Calculated properties

[r2SCAN] Rh₂In₂Sb (No. 164): theoretical band gap = 0.00 eV
[PBEsol] TiNbAu (No. 129): resistivity at 300 K = 25.3 μΩ cm
[r2SCAN] Yb4ScAlSi4 (P4/m): largest atomic moment = 0.27 μB, magnetisation = 0.09 T, size of the spin polarisation at Fermi level = 43 %, lead of parallel spins over the best other order = 7 meV per magnetic atom
[r2SCAN] Sr3CdZn5O9 (Cc): hydrostatic piezoelectric coefficient = 1.2 pC/N, largest piezoelectric shear coefficient = 33.0 pC/N, largest coupling of a shear thickness vibration = 24.3 %